DFT results

Within rVV10, a sheet of ZrSe2I2 [C2/m] (3 layers) is found to have a cleaving energy of 0.3 J m⁻². Within r2SCAN+D3(BJ), a sheet of Zr2SSeTe2 [Pm] (1 layer) is found to have a cleaving energy of 0.3 J m⁻².